{"compound": "Li7O2", "space_group": "P-3m1, No. 164", "method": "DFT (r2SCAN)", "formation energy [eV/atom]": -1.20}
{"compound": "PdSn4", "space_group": "Ccce, No. 68", "method": "DFT (r2SCAN)", "elastic constant (C44) [GPa]": 19.7, "elastic constant (C55) [GPa]": 33.1, "elastic constant (C66) [GPa]": 24.8}
{"compound": "RhPd3Si2", "space_group": "Pmc2_1, No. 26", "method": "DFT (r2SCAN)", "interband ε2 (3 eV)": 15, "interband ε2 (5 eV)": 7.8}
{"compound": "Fr3LaBi2O6", "space_group": "P-3m1, No. 164", "method": "r²SCAN+rVV10 shifted to the HSE06 gap", "refractive index at long wavelengths": 1.98, "electronic permittivity": 3.94, "refractive index at 589 nm": 2.05, "birefringence at long wavelengths": 0.048, "birefringence at 589 nm": 0.057, "Abbe number": 20}
{"compound": "I4/mcm SrS2(112) on P63/mmc MoS2(0001)", "method": "r²SCAN+rVV10", "work of separation [J/m²]": 0.43, "shortest distance across [Å]": 2.95, "interface dipole [eV]": -0.58}
{"compound": "OsSbTe", "space_group": "P21/c", "system": "at 300 K", "method": "DFT (r2SCAN)", "frequency below which heat is carried in 100 nm grains (50%) [cm-1]": 87, "frequency below which heat is carried in 100 nm grains (90%) [cm-1]": 147}
{"compound": "La2Mn3FeSi4", "space_group": "P-4m2", "method": "a learned potential, on slabs that it relaxed and DFT didn't", "mean surface energy of the equilibrium shape, from slabs that a learned potential relaxed and DFT didn't [J/m²]": 1.647, "share of the equilibrium shape on its main form of face, from slabs that a learned potential relaxed and DFT didn't [%]": 47, "flatness of the equilibrium shape, from slabs that a learned potential relaxed and DFT didn't": 1.21, "elongation of the equilibrium shape, from slabs that a learned potential relaxed and DFT didn't": 1, "sphericity of the equilibrium shape, from slabs that a learned potential relaxed and DFT didn't": 0.95}
{"compound": "Ca2Pt2O7", "space_group": "Fd-3m, No. 227", "method": "DFT (r2SCAN)", "bulk modulus [GPa]": 163}
{"compound": "BaMn3(CO3)4", "space_group": "R32", "method": "r²SCAN+U", "energy above hull [meV/atom]": 34, "density [g/cm³]": 3.80}
{"compound": "BeGeAs2", "space_group": "I-42d, No. 122", "system": "(101) surface, terminated by half a plane of Be, with As beneath", "method": "DFT (r2SCAN)", "mean surface energy [J/m²]": 1.16, "mean tensile surface stress averaged over directions [N/m]": 1.2}
{"compound": "CaZrNi2As2", "space_group": "P63/mmc", "method": "DFT (r2SCAN)", "electrons per atom (filled shells, As 4p)": 4.2, "band centre from the Fermi level (filled shells, As 4p) [eV]": -3.85}
{"compound": "amorphous Ge–Si–Sb–Se (20 at.% Ge, 16 at.% Si, 7 at.% Sb and 57 at.% Se)", "method": "r²SCAN+rVV10", "remark": "a learned potential made the glass; this method failed its lab check; its conductivities tend to be low", "Allen-Feldman thermal conductivity at 300 K [W/(m K)]": 0.160, "thermal diffusivity at 300 K [mm²/s]": 0.120}
{"compound": "Pnma AlO2H(100) on P-4m2 CdZnTe2(001) [zincblende (100)]", "method": "r²SCAN+rVV10", "work of separation [J/m²]": 0.471, "shortest distance across [Å]": 2.11, "interface dipole [eV]": -0.925}
{"compound": "L10 PdZn", "space_group": "P4/mmm, No. 123", "system": "(100) surface, terminated by half a plane of Pd, with Zn beneath", "method": "DFT (r2SCAN)", "outer atoms move out from slab middle (Pd) [Å]": -0.20}
{"compound": "MgLaSn", "space_group": "I4/mmm, No. 139", "method": "SevenNet-l3i5 (machine-learned potential)", "lowest optical phonon at the zone centre (negative if imaginary) [cm⁻¹]": 44.75}
{"compound": "Y3Co3Al", "space_group": "Cmcm", "system": "(001) surface, ending in YCo over Y and, on the other side, ending in Y over Co", "method": "DFT (r2SCAN)", "mean surface energy [J/m²]": 1.32, "mean tensile surface stress averaged over directions [N/m]": 0.8}
{"compound": "ScNbNi2Sn2", "space_group": "R3m, No. 160", "method": "DFT (r2SCAN)", "energy above hull [meV/atom]": 0.0, "cohesive energy [eV/atom]": 4.96, "density [g/cm³]": 7.48, "formation energy with spin-orbit coupling [eV/atom]": -0.579}
{"compound": "YAu3", "space_group": "Fm-3m, No. 225", "method": "DFT (r2SCAN)", "interband ε2 (0.5 eV)": 52, "interband ε2 (0.75 eV)": 69, "interband ε2 (1 eV)": 44, "interband ε2 (1.25 eV)": 36, "interband ε2 (1.5 eV)": 15, "interband ε2 (2 eV)": 5.0}
{"compound": "TiNiAg", "space_group": "I4mm, No. 107", "method": "DFT (r2SCAN)", "net magnetic moment [μB/atom]": 0.00}
{"compound": "BaTiGe3O9", "space_group": "P-6c2, No. 188", "method": "r²SCAN shifted to the HSE06 gap", "refractive index at long wavelengths": 1.79, "electronic permittivity": 3.21, "refractive index at 589 nm": 1.82, "birefringence at long wavelengths": 0.031, "birefringence at 589 nm": 0.037, "Abbe number": 36, "expt.": "BaTiGe3O9 (hexagonal, benitoite-like superstructure): refractive index = 1.838 (single crystal, at 589 nm, in the basal plane, 298 K, quenched)"}
{"compound": "ordered Zr0.2Ti0.8Pd", "space_group": "P4/mmm, No. 123", "method": "DFT (r2SCAN)", "nearest neighbours (Ti–Pd) [Å]": 2.74, "nearest neighbours (Zr–Zr) [Å]": 2.88}
{"compound": "Ac4O2S3F2", "space_group": "P-3m1, No. 164", "method": "DFT (r2SCAN)", "electron density of states mass [m_e]": 0.83, "effective density of conduction states at 300 K [per cm³]": 1.9e+19, "distance to the next conduction band [eV]": 0.55, "hole mass [m_e]": 2.4, "hole density of states mass [m_e]": 3.8, "effective density of valence states at 300 K [per cm³]": 1.9e+20}
{"compound": "SrPd2Ga2", "space_group": "P4/nmm, No. 129", "method": "DFT (r2SCAN)", "colour CIELAB (L*)": 87, "colour CIELAB (a*)": -2, "colour CIELAB (b*)": 11, "colour CIELAB (C*)": 12}
{"compound": "AgNi(CO3)2", "space_group": "C2/c, No. 15", "system": "(22-1) surface, O-terminated, with O and 2 O beneath", "method": "r²SCAN+U", "moment within spheres of topmost atoms (Ni) [μB]": 1.71, "moment within spheres of topmost atoms (Ag) [μB]": 0.30}
{"compound": "gallium arsenide", "system": "nearest-neighbor O_As–V_As pair", "method": "DFT (r2SCAN)", "remark": "O_As–v_As(-2) can rearrange into a lower defect; the host may rearrange around O_As–v_As(-2); O_As–v_As can rearrange into a lower defect", "metastable transition level above valence band (-1/-2) [eV]": 0.86}
{"compound": "Ir3Ge7", "space_group": "Im-3m", "system": "holes", "method": "HSE06 with spin–orbit coupling", "Seebeck coefficient at 300 K (doping 1e+18 per cm³) [μV/K]": 35, "Seebeck coefficient at 300 K (doping 1e+19 per cm³) [μV/K]": 36, "Seebeck coefficient at 300 K (doping 1e+20 per cm³) [μV/K]": 40, "Seebeck coefficient at 300 K (doping 1e+21 per cm³) [μV/K]": 27}
{"compound": "BaMgZn", "space_group": "P4/nmm, No. 129", "system": "on the lattice of BaMgAu", "method": "DFT (r2SCAN)", "remark": "doubtful", "resistivity from phonons at 300 K (along c) [μΩ cm]": 133.8}
{"compound": "Li2YPuF8", "space_group": "I-4, No. 82", "method": "DFT (r2SCAN)", "volume [Å³/atom]": 12.6}
{"compound": "LaSi2P6", "space_group": "Cmc2_1, No. 36", "system": "O_P center, site 8b at 0.21 0.12 0.04", "method": "r²SCAN with HSE06 band edges", "transition level above valence band (+1/-1) [eV]": 1.07, "transition level below conduction band (+1/-1) [eV]": 0.39}
{"compound": "MgZrGe", "space_group": "Pnma, No. 62", "method": "DFT (r2SCAN)", "interband ε2 (0.5 eV)": 44, "interband ε2 (0.75 eV)": 30, "interband ε2 (1 eV)": 28, "interband ε2 (1.25 eV)": 24, "interband ε2 (1.5 eV)": 24, "interband ε2 (2 eV)": 18}
{"compound": "cubic SrTiO3", "space_group": "Pm-3m", "system": "Sr vacancy, in the growth that favours it most", "method": "r²SCAN with HSE06 band edges", "remark": "The perfect crystal gains by a distortion that a defect or a carrier set off in the larger supercell, so it is probably unstable at 0 K, and these numbers are for the undistorted form", "formation energy with Fermi level at valence band top (charge +2) [eV]": 2.76, "formation energy with Fermi level at valence band top (charge 0) [eV]": 3.77, "formation energy with Fermi level at valence band top (charge -2) [eV]": 4.47}
{"compound": "CdMg4S2Se3", "space_group": "R3m, No. 160", "method": "DFT (r2SCAN)", "lowest optical phonon at the zone centre (negative if imaginary) [cm⁻¹]": 33.76, "mean electronic relative permittivity": 4.370, "long-wavelength refractive index (mean over directions)": 2.091, "birefringence (extraordinary less ordinary index)": -0.008}